Calculated properties

Calculations on SrZn2Al (space group #63) with r²SCAN yield an E_hull of 65 meV/atom, a cohesive energy per atom of 2.32 eV/atom, a DOS at EF of 0.35 per eV per atom, a bare Sommerfeld coefficient of 3.32 mJ/(mol K²) and a density of 4.57 g/cm3.
With r²SCAN, we obtain for Mg5Ni (space group #51) an E_hull of 58 meV/atom, a cohesive energy per atom of 2.20 eV/atom, a DOS at EF of 0.41 per eV per atom, a bare Sommerfeld coefficient of 5.76 mJ/(mol K²) and a density of 2.51 g/cm3.
With r²SCAN, we obtain for SrV6O11 (space group #194) an E_hull of 0.0 meV/atom, a cohesive energy per atom of 6.17 eV/atom, a DOS at EF of 0.40 per eV per atom, a bare Sommerfeld coefficient of 16.9 mJ/(mol K²) and a density of 5.00 g/cm3.
Calculations on Au2Sn2Bi (space group #127) with r²SCAN yield an E_hull of 155 meV/atom, a cohesive energy per atom of 3.08 eV/atom, a DOS at EF of 0.43 per eV per atom, a bare Sommerfeld coefficient of 5.10 mJ/(mol K²), a density of 11.7 g/cm3 and a spin-orbit-corrected formation energy per atom of 0.068 eV/atom.
Calculations on Ta2Mn3Al (space group #194) with r²SCAN yield an E_hull of 0.0 meV/atom, a cohesive energy per atom of 5.08 eV/atom, a DOS at EF of 0.49 per eV per atom, a bare Sommerfeld coefficient of 6.96 mJ/(mol K²), a density of 10.67 g/cm3 and a spin-orbit-corrected formation energy per atom of -0.218 eV/atom.
With r²SCAN, we obtain for Sr5Pd2 (space group #15) an E_hull of 2 meV/atom, a cohesive energy per atom of 2.86 eV/atom, a DOS at EF of 0.55 per eV per atom, a bare Sommerfeld coefficient of 9.03 mJ/(mol K²) and a density of 4.17 g/cm3.
Calculations on TiNiRhIn (space group #216) with r²SCAN yield an E_hull of 67 meV/atom, a cohesive energy per atom of 4.82 eV/atom, a DOS at EF of 0.34 per eV per atom, a bare Sommerfeld coefficient of 3.20 mJ/(mol K²) and a density of 9.05 g/cm3.
With r2SCAN+rVV10, we obtain for K3CeSn2Se6 (space group #12) an E_hull of 56 meV/atom, a cohesive energy per atom of 3.75 eV/atom, a DOS at EF of 0.56 per eV per atom, a bare Sommerfeld coefficient of 15.7 mJ/(mol K²), a density of 4.56 g/cm3 and a spin-orbit-corrected formation energy per atom of -1.224 eV/atom.
With r²SCAN, we obtain for Y4SnC2S (space group P-6m2) an E_hull of 54 meV/atom, a cohesive energy per atom of 5.83 eV/atom, a DOS at EF of 0.16 per eV per atom, a bare Sommerfeld coefficient of 3.04 mJ/(mol K²), a density of 5.26 g/cm3 and a spin-orbit-corrected formation energy per atom of -1.088 eV/atom.
Calculations on La2Cu3Sn6 (space group Cmcm) with r²SCAN yield an E_hull of 1 meV/atom, a cohesive energy per atom of 4.00 eV/atom, a DOS at EF of 0.30 per eV per atom, a bare Sommerfeld coefficient of 7.8 mJ/(mol K²), a density of 7.48 g/cm3 and a spin-orbit-corrected formation energy per atom of -0.446 eV/atom.
With r²SCAN, we obtain for Sc3PbC (space group #221) an E_hull of 0.0 meV/atom, a cohesive energy per atom of 5.32 eV/atom, a DOS at EF of 0.51 per eV per atom, a bare Sommerfeld coefficient of 6.05 mJ/(mol K²), a density of 6.26 g/cm3 and a spin-orbit-corrected formation energy per atom of -0.818 eV/atom.
Calculations on Co2N (dicobalt nitride) (space group #58) with r²SCAN yield an E_hull of 197 meV/atom, a cohesive energy per atom of 4.56 eV/atom, a DOS at EF of 0.30 per eV per atom, a bare Sommerfeld coefficient of 2.10 mJ/(mol K²) and a density of 7.97 g/cm3. Experimentally, it has a density of 7.66 g/cm³ (X-ray density).